LiCuSnO4 (C2/m) was studied in r2SCAN, where its cell volume V equals 316.1 Å³, its number of formula units Z equals 4 and its volume per atom equals 11.29 Å³.
Ta5AgIn4 (P4/mmm) was studied in r2SCAN, where its cell volume V (Z = 1) equals 189.5 Å³.
PbCuAsS3 (Pmn21) was studied in SCAN, where its cell volume V equals 551.0 Å³ and its number of atoms in the cell equals 24.
Within r2SCAN+rVV10, ScHfTe$_4$I (#25) is found to have a cell volume V of 236.5 Å³ and a number of formula units Z of 1.
Within PBE, GePb8C (Imm2) is found to have a cell volume V (Z = 2) of 716.6 Å³.
Within r2SCAN, Mg$_8$Al$_8$SbO$_8$N$_7$ (#1) is found to have a cell volume V of 380.5 Å³ and a number of atoms in the cell of 32.
CeIrGa$_3$ (#42) was studied in r2SCAN, where its cell volume V equals 379.5 Å³, its number of formula units Z equals 4 and its volume per atom equals 18.98 Å³.
Cu$_2$GaAlO$_4$ (#164) was studied in r2SCAN+U, where its cell volume V equals 83.44 Å³ and its number of formula units Z equals 1.